Formula; Space group; System; Theory; Remark; Result
MgO(100)/MgMoN₂(0001) interface, fit 3; -; -; r2SCAN+rVV10; -; "interface separation energy 1.28 J m-2; shortest interatomic distance across the interface 1.89 Å; dipole-induced potential shift at the interface -1.58 eV"
Nb2NiSe4S2; C2/m; -; r2SCAN+rVV10; -; "energy per unit area required to peel a layer from the bulk 21.0 meV/Å²; energy of exfoliation 71 meV atom⁻¹; single-layer electronic density of states at the Fermi energy 0.22 per eV per atom; single-layer band overlap 0.62 eV; work function W of the 2D sheet 5.36 eV"
Bi2O2(SeO4); Ccce; Zr on Bi's site, in equilibrium with the phases into which the crystal would decompose; r2SCAN with HSE06 band edges; -; E_form (EF at midgap) 1.29 eV
orthorhombic ThYSi₂; Pmma, No. 51; (001) slab; r²SCAN; on the Th side of (001), next to Th, at a higher saddle than the lowest, with the bond at 1.29 Å; r²SCAN transition state energy for dissociative chemisorption of N₂ -0.87 eV
MgZrIn2; I4/mmm; -; r²SCAN; -; "real part of the dielectric constant at a wavelength of 633 nm 2.4; imaginary part of the dielectric function at 633 nm 24"
monoclinic CeK₂I₅Br; Cm, No. 8; -; r²SCAN; -; "theoretical density 3.905 g/cm3; average nearest-neighbor distance ⟨dNN⟩ 3.050 Å; lattice parameter a 14.34 Å; length of lattice vector b 8.251 Å; cell parameter along the c axis 6.910 Å; cell angle beta (conventional cell) 104.0 deg"
WC-type RuB; -; -; rev-vdW-DF2; -; lowest zone-center optical phonon frequency (negative if imaginary) 534.7 1/cm
monoclinic Sc₄AsSb₂Bi; P2/m, No. 10; -; PBEsol; -; DOS within ~0.2 eV of EF 0.192 states/eV per atom
monoclinic PaMn₂Tl₃S₆; C2/m, No. 12; -; r²SCAN; -; "Pa 5f orbital occupancy per atom 1.7; normalized first moment of the occupied Pa 5f projected density of states about the VBM -1.59 eV; S 3p orbital occupancy per atom 4.7; normalized first moment of the occupied S 3p projected density of states about the VBM -2.55 eV"
RbNa2AgO2; Pnnm; -; r2SCAN + spin-orbit coupling; -; "energy separation of the spin-split valence bands 0.00 meV; coefficient α of the SOC-induced valence-band spin splitting 0.00 eV Å; CB spin splitting 0.00 meV; linear spin-splitting coefficient of the conduction band 0.00 eV Å"
Li2SiSe3; Cc; -; HSE06; -; computed electronic band gap 3.58 eV
fluornatrocoulsellite (AlMg₃CaNa₃F₁₄); -; -; r²SCAN; -; "u_rms,∥c(Na, 298 K) 0.136 Å; √⟨u_⊥c²⟩ of Na at 298 K 0.156 Å; u_rms,∥c(Ca, 298 K) 0.084 Å; √⟨u_⊥c²⟩ of Ca at 298 K 0.096 Å; u_rms,∥c(Mg, 298 K) 0.081 Å; √⟨u_⊥c²⟩ of Mg at 298 K 0.075 Å"
orthorhombic TaScB₄; Immm, No. 71; -; r²SCAN; -; "theoretical density 7.96 g/cm3; formation energy ΔEcp relative to the most competing phases -23 meV atom⁻¹; E_coh per atom 7.07 eV atom⁻¹; D(EF) 0.11 per eV per atom"
monoclinic ordered GeSe₀.₂S₀.₈; C2/m, No. 12; -; HSE06; -; "computed minimum direct band gap 0.14 eV; computed Eg (with SOC) 0.13 eV; computed minimum direct band gap with spin-orbit coupling 0.13 eV"
monoclinic AlInTe₃; Cc, No. 9; at 300 K; r2SCAN+rVV10; -; "lattice contribution to the thermal conductivity 2.4 W/mK; kL (no isotope scattering) 2.4 W/mK; lattice thermal conductivity of a polycrystal with 100 nm grains 1.4 W/mK; phonon thermal diffusivity 2.0 mm²/s; ρc_v 1.16 MJ/(m³ K); heat-capacity-weighted anharmonic phonon linewidth as a percentage of frequency 1.1"
monoclinic C₁₂H₁₆CoN₂O₆; C2/c, No. 15; -; r2SCAN+rVV10 shifted to the HSE06 gap; -; "refractive index in the long-wavelength limit 1.65; high-frequency dielectric constant 2.71; refractive index at 589 nm 1.67; birefringence Δn at long wavelengths 0.186; 589 nm birefringence 0.203; Vd 41"
monoclinic PdNbTaSe₆; Cm, No. 8; on the lattice of TaNbPdS6; rev-vdW-DF2; -; DOS within ~0.2 eV of EF 0.211 states/eV per atom
orthorhombic NbZrP; Pnma, No. 62; -; r²SCAN; -; "averaged Zr self-IFC 172 N/m; averaged Nb self-IFC 258 N/m; averaged P self-IFC 187 N/m"
ZrTi2Ga4; I4/mmm; -; r²SCAN; -; "√⟨u²⟩ per Cartesian component for Zr at 298 K 0.078 Å; √⟨u²⟩ per Cartesian component for Ti at 298 K 0.070 Å; √⟨u²⟩ per Cartesian component for Ga at 298 K 0.083 Å"
zircon-type HfSiO₄; -; titanium atom occupying a hafnium lattice site next to a boron atom occupying a silicon lattice site; HSE06; "the host may rearrange around B_Si–Ti_Hf(+1); the host may rearrange around B_Si–Ti_Hf(+2)"; "E(2+/+) - E_VBM 0.16 eV; E_CBM - E(2+/+) 7.08 eV"
monoclinic PaPb₂Li₃Se₆; C2/m, No. 12; -; r2SCAN+rVV10; -; "electric field gradient (EFG) Vzz at lead nuclei 1.54 ×10²¹ V/m²; ηQ(Pb) 0.84; electric field gradient (EFG) Vzz at protactinium nuclei -2.65 ×10²¹ V/m²; ηQ(Pa) 0.91"
Sr2CaSe3; Immm; -; r2SCAN and r2SCAN+rVV10; -; static dielectric constant ε0 10.8
tetragonal Be₈Zn₂Li₃B₃O₁₆; P-4, No. 81; -; PBE0; -; Eg (PBE0) 7.99 eV
rhombohedral Sn₂AgSe₃S; R-3m, No. 166; -; r2SCAN+rVV10; -; "centroid of the occupied Se 4p PDOS (EF = 0) -3.55 eV; S 3p orbital occupancy per atom 4.6; centroid of the occupied S 3p PDOS (EF = 0) -4.02 eV"